rVV10 predicts that a sheet of PuBr3-type NdBr3 (2 layers) (remark: doubtful) has a cleaving energy of 0.31 J/m^2. rVV10 predicts that a sheet of ordered Hf0.5Zr0.25Ti0.25Te2 (C2/m, #12) (1 layer) has a cleaving energy of 0.43 J/m^2. rVV10 gives a sheet of zirconium tin sulfide ZrSn4S10 (C2/m, #12) (2 layers) a cleaving energy of 0.38 J/m^2. LDA+SOC predicts that a sheet of RhTeBr (P3m1, #156) (2 layers) has a cleaving energy of 0.21 J/m^2.